Simulation summary

| Compound | Symmetry | System | Functional | Remark | Result |
|---|---|---|---|---|---|
| yttrium oxyfluoride | - | vacancy-mediated Y self-diffusion, rhombohedral, 3- charge state | RPA+ on HSE06's orbitals | not checked against measurements | energy barrier of the second-shortest elementary jump (3.80 Å) 3.47 eV |
| hafnium oxide | - | Sn diffusing interstitially, monoclinic, neutral charge state | r2SCAN meta-GGA | this method missed its lab check | Em along [1 0 1] 2.16 eV |
| cuprous oxide | Pn-3m, cubic | Sn diffusing interstitially, cuprite, 2+ charge state | r2SCAN meta-GGA | - | migration barrier in all three dimensions 0.50 eV |
| silicon carbide | - | Au diffusing interstitially, 4H, 1+ charge state | RPA+ on r2SCAN's orbitals | this method missed its lab check | Em in the (0 0 1) plane 0.79 eV |